RuY6O12 in R-3 was studied in r2SCAN, where its second-order elastic constant C11 equals 233 GPa, its second-order elastic constant C12 equals 130 GPa, its second-order elastic constant C13 equals 98.3 GPa, its second-order elastic constant C33 equals 258 GPa, its second-order elastic constant C44 equals 72.9 GPa and its second-order elastic constant C14 equals -10.4 GPa.
Within r2SCAN, NbTiSbO6 in P-1 is found to have a ΔHf of -2.64 eV atom⁻¹.
Ti5MoC6 in C2/m was studied in r2SCAN, where its G equals 207 GPa and its Young's modulus of elasticity equals 498 GPa.
Ga2CuIr2FeTi2 in P-4m2 (-1.5% isotropic strain within the (001) plane) was studied in PBEsol, where its net magnetic moment μ equals 0.02 μB/atom.
Within r2SCAN, alpha-tellurium dioxide in P41212 (at T = 300 K) is found to have a median mean free path of heat-carrying phonons of 17 nm, a v_median of heat-carrying phonons of 2.1 km s⁻¹ and a thermal-conductivity-weighted median phonon lifetime of 8.5 ps.
Li2SeCl6 in R-3 was studied in r2SCAN+rVV10, where its electric field gradient (EFG) Vzz at lithium nuclei equals 0.00 ×10²¹ V/m², its electric field gradient (EFG) Vzz at selenium nuclei equals -0.22 ×10²¹ V/m², its EFG asymmetry parameter η at the Se site equals 0.00, its electric field gradient (EFG) Vzz at chlorine nuclei equals 20.6 ×10²¹ V/m², its EFG asymmetry parameter η at the Cl site equals 0.05 and its magnitude of the Cl quadrupole coupling constant equals 40.7 MHz.
Within HSE06 + spin-orbit coupling, holes in Ba2SiP2 in P21/c is found to have an absolute Seebeck coefficient S(T = 900 K) at doping level N = 1e+18 cm⁻³ of 151 uV/K, an absolute Seebeck coefficient S(T = 900 K) at doping level N = 1e+19 cm⁻³ of 425 uV/K, an absolute Seebeck coefficient S(T = 900 K) at doping level N = 1e+20 cm⁻³ of 250 uV/K and an absolute Seebeck coefficient S(T = 900 K) at doping level N = 1e+21 cm⁻³ of 100 uV/K.
PbSn4GeSi2 in I-4 was studied in HSE06, where its cell volume per atom equals 29.9 Å3/atom.